We ran HSE06 on CaSrCl2Br2 in P-1 and found that its calculated bandgap is 6.20 eV.
We ran PBEsol on RuTl2Cl2Br4 in C2/m (biaxially strained by -2.25% in the (010) plane, cell otherwise fixed) and found that its calculated bandgap is 0.00 eV.